r2SCAN predicts that monoclinic Ag$_{2}$Au$_{4}$Sn$_{3}$ in C2/m, #12 has a density of states at the Fermi level with spin-orbit coupling of 0.33 per eV per atom.
r2SCAN predicts that tetragonal SnTa$_{3}$ in P4/mmm, #123 has a density of states at the Fermi level with spin-orbit coupling of 0.95 per eV per atom.
r2SCAN gives monoclinic Au$_{5}$Ge$_{2}$Sr$_{4}$ in P2/m, #10 a density of states at the Fermi level with spin-orbit coupling of 0.41 per eV per atom.
r2SCAN gives orthorhombic Al$_{2}$IrPd$_{2}$ in Cmmm, #65 a density of states at the Fermi level with spin-orbit coupling of 0.17 per eV per atom.
r²SCAN+rVV10 gives tetragonal ScTe$_{2}$Y$_{2}$ in P4/mbm, #127 a density of states at the Fermi level with spin-orbit coupling of 0.60 per eV per atom.
r2SCAN gives tetragonal ordered YIr$_{2}$Ga$_{1.5}$Al$_{0.5}$ in P$\bar{4}$m2, #115 a density of states at the Fermi level with spin-orbit coupling of 0.43 per eV per atom.